Computed values

formula; space group; system; method; r2SCAN Ziman electron-phonon resistivity at 77 K, SOC-corrected where applicable [μΩ-cm]
SnZr3N; Cmcm; -; the Boltzmann equation for a metal (r2SCAN, scaled by Ziman's formula, with PBEsol's spin-orbit correction); 4.98
PdGeTe4; P2/m; -; the Boltzmann equation for a metal (r2SCAN, scaled by Ziman's formula, with PBEsol's spin-orbit correction); 6.68
ScTe2; P-3m1; spin-orbit: if heavy; the Boltzmann equation for a metal (r2SCAN, scaled by Ziman's formula, with PBEsol's spin-orbit correction); 10.77